Simulation summary

Q: What does PBEsol give for monoclinic ordered YAgSe1.5S0.5 (No. 8)?
A: The cell volume per atom is 24.0 Å3/atom.

Q: What does r2SCAN give for Zn7V3O12(SO4)(OH)3 (P63mc)?
A: The bulk modulus is 102 GPa.